Simulation summary

With Boltzmann transport in two models of scattering (r²SCAN's bands fitted to HSE06's, with spin-orbit coupling), we obtain for SnSb2Te4 (R-3m) (temperature: 600, bands: hse06, doping: 19) a two-signed Seebeck coefficient at 600 K of 0.0 μV/K.